Calculated properties

compound, space group, theory, result
rhombohedral GeRhF₆, R3̄, PET-OMat-S (machine-learned potential), volume of the unit cell (hexagonal axes) 314.4 Å³; number of formula units Z 3; volume per atom 13.10 Å³
tetragonal Fe₂Ni₃Ag intermetallic, P4/mmm, DFT (PBEsol), volume of the unit cell 70.29 Å³; number of formula units Z 1
orthorhombic Cu₃GaS₄ (copper gallium sulfide), Pmn2₁, DFT (r2SCAN), volume of the unit cell 287.2 Å³; number of formula units Z 2; volume per atom 17.95 Å³
Ga2AlAsTe3, Cm, DFT (r2SCAN), volume of the unit cell 405.3 Å³; number of atoms in the cell 14
tetragonal CsAgO (cesium silver oxide), I4/mmm, DFT (r2SCAN), volume of the unit cell (Z = 8) 651.8 Å³; volume per atom 27.16 Å³
tetragonal KNi₄BeAs₂ (potassium nickel beryllium arsenide), P4/mmm, DFT (PBEsol), volume of the unit cell 124.9 Å³; number of formula units Z 1
triclinic HfCr₃C₂N₂, P1̄, hybrid DFT (HSE06), volume of the unit cell 72.76 Å³; number of atoms in the cell 8
tetragonal AgZnSbO₄, I4̄, DFT (PBEsol), volume of the unit cell 230.6 Å³; number of formula units Z 2; volume per atom 16.47 Å³
orthorhombic InTiO₃ (indium titanium oxide), Pbca, r²SCAN+U, volume of the unit cell 536.0 Å³; number of atoms in the cell 40
cubic Cu₃AgI₄ (copper silver iodide), P4̄3m, DFT (PBEsol), volume of the unit cell 223.3 Å³; number of formula units Z 1; volume per atom 27.92 Å³
cubic LuPb₃ intermetallic, Pm3̄m, DFT (r2SCAN), volume of the unit cell 112.4 Å³; number of atoms in the cell 4
tetragonal Ho₄Cd intermetallic, I4/mmm, vdW-DF-cx, volume of the unit cell (Z = 2) 273.4 Å³
monoclinic ordered Si₀.₅Ge₀.₅, Cm, GFN1-xTB (tight binding), volume of the unit cell 369.5 Å³; number of atoms in the cell 16
tetragonal Bi₂O₃ (bismuth oxide), P4̄2₁c, r²SCAN+rVV10, volume of the unit cell (20 atoms) 334.6 Å³
orthorhombic In₅As₂Sb₃, Imm2, DFT (r2SCAN), volume of the unit cell 648.0 Å³; number of formula units Z 2; volume per atom 32.40 Å³
GdPt2BeSi, I4mm, DFT (PBE), volume of the unit cell 163.0 Å³; number of atoms in the cell 10
orthorhombic TiNi₂Si₆ (titanium nickel silicide), Immm, DFT (r2SCAN), volume of the unit cell 252.6 Å³; number of formula units Z 2; volume per atom 14.04 Å³
tetragonal BaLa₂MnO₅ (barium lanthanum manganese oxide), I4/mcm, PBE+U, volume of the unit cell 577.4 Å³; number of formula units Z 4
NaCl-type KI, -, DFT (PBEsol), volume of the unit cell (8 atoms) 345.2 Å³
orthorhombic KCu₂O₄ (potassium copper oxide), Fmmm, DFT (r2SCAN), volume of the unit cell 428.7 Å³; number of atoms in the cell 28; volume per atom 15.31 Å³
trigonal HfZr₃Se₈ (hafnium zirconium selenide), P3̄m1, PBE+D3(BJ), volume of the unit cell 292.1 Å³; number of formula units Z 1
hexagonal Th₂TcAl₃ intermetallic, P6₃/mmc, DFT (r2SCAN), volume of the unit cell (Z = 2) 247.0 Å³
Co16Si15As, Fm-3m, DFT (r2SCAN), volume of the unit cell (128 atoms) 1372 Å³
triclinic Si₃GeS₄Se₄, P1, PET-OMAD-S+D3(BJ) (machine-learned potential), volume of the unit cell 265.2 Å³; number of formula units Z 1
cubic Li₃SbS₄, P4̄3m, DFT-LDA, volume of the unit cell (8 atoms) 208.9 Å³
Ge4SSe3, Pm, rev-vdW-DF2, volume of the unit cell (8 atoms) 183.6 Å³
TaPd9Sn2, P4/mmm, DFT (r2SCAN), volume of the unit cell 189.0 Å³; number of atoms in the cell 12; volume per atom 15.75 Å³
cubic TaSn intermetallic, P2₁3, rMS-RPBEl, volume of the unit cell (Z = 4) 157.8 Å³
orthorhombic CsAlS₂ (cesium aluminum sulfide), Ama2, DFT (r2SCAN), volume of the unit cell 556.2 Å³; number of formula units Z 4
orthorhombic CdSnO₂ (cadmium tin oxide), Imma, SevenNet-0+D3(BJ) (machine-learned potential), volume of the unit cell (Z = 4) 254.5 Å³; volume per atom 15.91 Å³
Ba4Ta2S9, C2/c, DFT (r2SCAN), volume of the unit cell 1687 Å³; number of atoms in the cell 60
trigonal InGa₅N₆ (indium gallium nitride), P3m1, DFT (PBEsol), volume of the unit cell 144.2 Å³; number of atoms in the cell 12; volume per atom 12.02 Å³